Simulation summary

With DFT (PBEsol), we obtain for MgHg$_2$Te$_3$ in Imm2, No. 44 a cell volume (12 atoms) of 409.2 Å³.
With r2SCAN meta-GGA, we obtain for ScInAlN$_3$ in Cc, No. 9 a unit-cell volume (Z = 4) of 317.0 Å³.
With SevenNet-l3i5 (machine-learned potential), we obtain for Nb$_2$TiC$_3$ in C2/m, No. 12 a cell volume V (24 atoms) of 264.7 Å³ and a volume per atom of 11.03 Å³.
With HSE06 hybrid DFT, we obtain for BaSrZnAg in F-43m a cell volume V of 531.5 Å³ and a number of formula units Z of 4.